SrInRuO5 (P212121) by DFT (r2SCAN) -> energy relative to competing phases 33 meV atom⁻¹
Sr4Cd4SbAs3F4 (P4mm) by r2SCAN+rVV10 -> energy relative to competing phases 23 meV atom⁻¹
Ga3Al2N5 (Cmc21) by DFT (r2SCAN) -> energy relative to competing phases 3 meV atom⁻¹
SmGdCrNiSi4 (Pmmn) by DFT (r2SCAN) -> energy relative to competing phases 1 meV atom⁻¹, density of states at the Fermi level 0.25 per eV per atom
NaBi2FeO6 (P21) by r2SCAN+U (remark: with spin-orbit coupling) -> energy relative to competing phases 43 meV atom⁻¹
MgFeIr2 (P4/mmm) by DFT (r2SCAN) (remark: with spin-orbit coupling) -> energy relative to competing phases 43 meV atom⁻¹
MgCu2Ag (P3) by DFT (r2SCAN) -> energy relative to competing phases 18 meV atom⁻¹, density of states at the Fermi level 0.34 per eV per atom
Sr2Lu2O5 (P21/m) by DFT (r2SCAN) -> energy relative to competing phases 26 meV atom⁻¹, cohesive energy (E_coh) 6.40 eV/atom